First-principles data

## VK2I4Br2 in C2/m
r²SCAN+U+rVV10 results
V local moment: 1.16 μB
Br local moment: -0.07 μB

## PdCoTeO6 in P-31c
r²SCAN+U results
Co phonon band center: 177 cm⁻¹
Pd phonon band center: 278 cm⁻¹
Te phonon band center: 249 cm⁻¹
O phonon band center: 481 cm⁻¹

## GaInAg2S4 in I-4, free carriers (electrons)
r²SCAN + spin-orbit coupling results
peak thermoelectric power factor per relaxation time at 300 K: 1.6 ×10¹⁰ W/(m K² s)
peak thermoelectric power factor per relaxation time at 600 K: 4.3 ×10¹⁰ W/(m K² s)
peak thermoelectric power factor per relaxation time at 900 K: 7.8 ×10¹⁰ W/(m K² s)

## Ni3MgF8 in R-3m, T/K = 300
r²SCAN+U+rVV10 results
median v_g of heat-carrying phonons along the direction of lowest κ: 1.2 km/s
median relaxation time τ of the heat carriers in the most thermally resistive direction: 9.3 ps

## rock-salt TiC in Fm-3m
r2SCAN meta-GGA results
rms electron velocity at the Fermi level: 6.94 10⁵ m/s
Drude plasma frequency for E ∥ a: 3.89 eV
plasma energy along the b direction: 3.89 eV
c-axis plasma energy ħω_p: 3.89 eV

## IrPdBa2O6 in C2/m, 193Ir Mössbauer spectrum
r2SCAN meta-GGA results
Ir isomer shift relative to Ir metal: -0.53 mm/s

## MnAl2Si in P42/mnm
r2SCAN meta-GGA results
E_f: -0.16 eV per atom

## Ti7Mn8Sn5 in I4/m, double counting: fixed, bands: r2scan, kelvin: 600
r²SCAN+DMFT at 600 K with a fixed double counting, paramagnetic results
paramagnetic DMFT band gap: 0.0 eV
equal-time local moment from DMFT: 2.66 μB

## SnNiNp in Pnma
r2SCAN meta-GGA results
nearest-neighbour Ni–Sn distance: 2.57 angstrom
nearest-neighbour Np–Ni distance: 2.88 angstrom

## NpY2Ba3O9 in Immm
r²SCAN+U results
E_hull: 5 meV atom⁻¹
ρ: 6.52 g/cm3

## AcCl3(11-20) in P6_3/m, top layer Cl, then Cl
r²SCAN+rVV10 results
occupied surface-state energy relative to the VBM: 0.25 eV
direction-averaged surface stress (tensile positive): 0.7 N/m

## CsRbCl in R3m
vdW-DF3-opt2 results
ρ: 2.54 g/cm3
energy above the lowest-energy combination of other phases: 85 meV atom⁻¹
N(E_F): 0.38 per eV per atom

## LiThRh2 in P4/mmm
GGA-PBEsol results
B_0: 130 GPa

## NiTa2Te6 in C2/m
r²SCAN+rVV10 results
zz component of the Ni electric-field-gradient tensor in its principal axis system: -8.10 ×10²¹ V/m²
Ni quadrupolar asymmetry parameter η_Q: 0.22
magnitude of C_Q(Ni): 31.7 MHz
highest Ni NQR frequency: 16.0 MHz
zz component of the Ta electric-field-gradient tensor in its principal axis system: 7.43 ×10²¹ V/m²
Ta quadrupolar asymmetry parameter η_Q: 0.28

## amorphous As5Se95
r2SCAN meta-GGA results
remark: a learned potential made the glass
dielectric constant κ (static): 7.951

## Sn2Ag3Ca2 in C2/m
r2SCAN meta-GGA results
E_f: -0.40 eV per atom

## Sn2HgMgP4 in I-4, Sn vacancy, Wyckoff 2d, x = 0, y = 0.5, z = 0.75
r²SCAN+rVV10 with HSE06 band edges results
PL band width W(300 K) for electron capture by the +1 state: 0.23 eV

## CoSi in Immm, strained +1.12% in shear between [010] and [001]
r2SCAN meta-GGA results
wavenumber of the lowest-lying optical phonon at the Brillouin zone centre (negative if imaginary): 184.8 cm⁻¹

## Ni2YSbO6 in R3
r²SCAN+U shifted to the HSE06 gap results
static refractive index n(0): 1.99
electronic dielectric constant: 3.96
index of refraction at 589 nm: 2.03
double refraction at long wavelengths: 0.025
589 nm birefringence: 0.026
Abbe number: 34

## Dy5S7 in C2/m
r2SCAN meta-GGA results
B_0: 85 GPa

## Mo2Zn3O9 in P2_1/m, Bi replacing Mo (site 2 of 2), 1 in every 4 substituted
DFT-LDA results
remark: doubtful: it includes the strain energy of another functional's geometry
substitution energy E_sub: 7.73 eV

## Fe2Sc7Te2 in Imm2
r2SCAN meta-GGA results
B_0: 70 GPa

## rutile GeO2 in P4_2/mnm, Be hopping between interstitial positions, q=+2
r2SCAN meta-GGA results
migration barrier E_m in the [0 0 1] direction: 0.61 eV
3D migration energy E_m (upper bound): 2.54 eV

## PuBi2Na3Te6 in C2/m
r²SCAN+rVV10 results
absolute value of the spin moment μ_S at the Pu site (SOC included): 4.79 μB
net μ_spin (SOC): 4.86 μB per formula unit

## Ga5P2As2Sb in R3m, same cell size and shape as In5P2As2Sb
PET-MAD-S 1.6 (machine-learned potential) results
wavenumber of the lowest-lying optical phonon at the Brillouin zone centre (negative if imaginary): 43.04 cm⁻¹

## Mg14AlSi in P-6m2
r2SCAN meta-GGA results
ε_1 at 633 nm: -34
ε_2 at 633 nm: 17

## Zn2AuCa8 in C2/m
r2SCAN meta-GGA results
⟨V_Bader⟩(Ca): 19.8 Å^3
⟨V_Bader⟩(Au): 65.5 Å^3
⟨V_Bader⟩(Zn): 60.9 Å^3

## MoW3Te2Se6 in P-6m2
HSE06 + spin-orbit coupling results
intrinsic Seebeck coefficient at 600 K with DOS scattering: -212 μV/K
intrinsic Seebeck coefficient at 900 K with DOS scattering: -191 μV/K

## ZrTa4Ru5 in P4/mmm
r2SCAN meta-GGA results
E_f: -0.42 eV per atom

## Fe5B6 in Cmmm
r2SCAN meta-GGA results
Drude plasma frequency: 4.04 eV
Fermi velocity v_F (rms): 3.23 ×10⁵ m/s
product of resistivity and mean free path: 10.7 ×10⁻¹⁶ Ω m²
minimum plasma frequency: 2.19 eV
largest principal value of ω_p: 4.72 eV
ρλ along the most favorable axis: 7.65 ×10⁻¹⁶ Ω m²

## Dy2EuS4 in Pnma
r2SCAN meta-GGA results
1D u_rms(Eu) at 298 K: 0.101 angstrom
1D u_rms(Dy) at 298 K: 0.086 angstrom
1D u_rms(S) at 298 K: 0.092 angstrom

## Ti5Pt4Zn in P4/mmm
r2SCAN meta-GGA results
magnetization M: 0.00 μB/atom